First-principles data

We ran EAM (force field) on CoCu7Pd (Imm2) and found that its conventional cell volume is 218.4 Å³ and its number of atoms in the cell is 18.

When In4AsSb3 (No. 38) is calculated with PET-OMAD-S (machine-learned potential), the conventional cell volume is 526.7 Å³ and the number of atoms in the cell is 16.

We ran r2SCAN+rVV10 on As4SeS2 (No. 166) and found that its conventional cell volume (hexagonal axes, Z = 3) is 456.0 Å³ and its volume per atom is 21.72 Å³.

We ran r2SCAN on TbCuSi (P63/mmc) and found that its conventional cell volume (Z = 2) is 112.0 Å³.

When PbZnO2 (No. 152) is calculated with MACE-MPA-0 (machine-learned potential), the conventional cell volume is 196.5 Å³, the number of formula units Z is 3 and the volume per atom is 16.37 Å³.

We ran PET-OMat-S (machine-learned potential) on Sc2Ru3Sn (No. 12) and found that its conventional cell volume (Z = 2) is 198.7 Å³ and its volume per atom is 16.56 Å³.

When CdAlSbTe (No. 31) is calculated with r2SCAN+rVV10, the conventional cell volume is 252.4 Å³ and the number of atoms in the cell is 8.

We ran LDA on Ta5Mn4Ni (No. 123) and found that its conventional cell volume (10 atoms) is 136.1 Å³.

When CoAgSn6 (R-3) is calculated with HISS+SOC, the conventional cell volume (hexagonal axes) is 574.5 Å³ and the number of atoms in the cell is 24.

We ran PBEsol on In5As2Sb3 (No. 166) and found that its conventional cell volume (hexagonal axes) is 764.5 Å³ and its number of formula units Z is 3.

We ran r2SCAN+U on LiCuFeSnS4 (No. 82) and found that its conventional cell volume (16 atoms) is 331.8 Å³.

We ran rSCAN on wurtzite MgO (No. 186) and found that its conventional cell volume is 47.03 Å³ and its number of atoms in the cell is 4.

We ran PET-OMat-S (machine-learned potential) on PbMg2CdZn2Se6 (No. 8) and found that its conventional cell volume is 654.4 Å³, its number of atoms in the cell is 24 and its volume per atom is 27.27 Å³.

We ran r2SCAN on ZrMnSi (No. 62) and found that its conventional cell volume (Z = 4) is 194.9 Å³.

We ran SevenNet-l3i5 (machine-learned potential) on LaRh2Zn3 (No. 191) and found that its conventional cell volume is 108.5 Å³ and its number of atoms in the cell is 6.

When SrMg4Ge3 (P4/mmm) is calculated with revTPSS, the conventional cell volume is 176.9 Å³, the number of atoms in the cell is 8 and the volume per atom is 22.11 Å³.